Simulation summary

Calculations on ordered In0.5Ga0.5S [Pmn2_1, #31] with r2SCAN+rVV10 yield an acceptor ionisation energy in the hydrogen-like model of 53.7 meV, an aB* of a hydrogen-like acceptor of 9.7 Å, an ionisation energy of a hydrogen-like donor of 34.1 meV, an effective donor Bohr radius aD of 15.1 Å and a static dielectric constant for point-charge screening of 13.7.